Computed values

Y<sub>2</sub>FeIrSi<sub>2</sub> in P-4m2, tetragonal was studied in r²SCAN, where its magnetisation equals 0.009 T and its spin polarisation at Fermi level equals 11 %.

Within r²SCAN, a neutral aluminum monovacancy (V<sub>Al</sub>) in AlTi<sub>3</sub>N<sub>4</sub> in Pm-3m, cubic (aluminum chemical potential at its upper limit) is found to have a unrelaxed formation energy of 0.88 eV and a change of net moment of 0.0 μB.

Within r2SCAN+rVV10, Fm-3m Li2O(111) on P-3m1 Nd2O3(0001) is found to have a work of separation of 0.494 J/m², a shortest distance across of 2.05 Å and an interface dipole of -0.707 eV.

Within r²SCAN, Zr6PdC4 in Cmcm is found to have a mean Bader charge (Zr) of 1.74 e, a mean Bader charge (Pd) of -2.02 e and a mean Bader charge (C) of -2.11 e.

CaBi<sub>2</sub>S<sub>4</sub> in R-3m, rhombohedral was studied in r2SCAN+rVV10 shifted to the HSE06 gap, where its refractive index at 589 nm (across c) equals 3.47 and its refractive index at 589 nm (along c) equals 3.18.

CaBi2ZrO6 in R-3 was studied in HSE, where its calculated band gap equals 3.7 eV.

TaOI2Cl in C2/m was studied in r2SCAN+rVV10, where its volume equals 28 Å³ per atom.

Mg<sub>3</sub>LaY<sub>2</sub>Ir<sub>3</sub> in Amm2, orthorhombic was studied in mBEEF (remark: doubtful: it includes the strain energy of another functional's geometry), where its formation energy equals -0.7 eV per atom.

RbBa<sub>2</sub>Cl<sub>5</sub> in Immm, orthorhombic was studied in r2SCAN+rVV10, where its nearest neighbours (Ba–Cl) equals 2.92 Å and its nearest neighbours (Rb–Cl) equals 3.72 Å.

Within HSE06+SOC, a Sn<sub>0.09375</sub>Si<sub>0.90625</sub>/Ge<sub>0.59375</sub>Si<sub>0.40625</sub> heterostructure, strained to Si<sub>0.5</sub>Ge<sub>0.5</sub> (001) is found to have a calculated first layer's gap of 0.839 eV and a calculated second layer's gap of 0.955 eV.

Within r²SCAN, MnP-type CoAs is found to have a mean field temperature of 67 K, a Curie Weiss temperature of 67 K and a magnon bandwidth of 172 meV.

Within r²SCAN, ScRh<sub>2</sub>Ge in P4/mmm, tetragonal is found to have a formation energy of -0.9 eV per atom.

Within r²SCAN, Sc<sub>3</sub>HfTi<sub>2</sub>N<sub>6</sub> in C2/m, monoclinic is found to have a bulk modulus of 248 GPa.

Within r2SCAN with HSE06 band edges, a lanthanum monovacancy (V<sub>La</sub>) in double perovskite La<sub>2</sub>ZnPtO<sub>6</sub> (remark: further charges may be stable) is found to have a transition level above valence band (-2/-3) of 0.88 eV and a transition level below conduction band (-2/-3) of 2.46 eV.

Within PBEsol+D3, Ba2CaAl2As4 in C2/m is found to have a calculated band gap of 0.2 eV.

Within r2SCANh, Li3SbS4 in Pmn21 is found to have a calculated least direct gap of 3.40 eV, a density of 2.57 g/cm³ and an energy above competing phases of -36 meV/atom.